DFT (PBEsol) gives K2Al2P2S [C2/m] a hole effective mass (harmonic mean over directions) of 0.521 m0, a shear modulus (VRH average) of 21.48 GPa, a Young's modulus (Voigt–Reuss–Hill average) of 53.65 GPa, a Poisson's ratio (Hill) of 0.249 and a longitudinal acoustic velocity (polycrystalline average) of 5.366 km s⁻¹.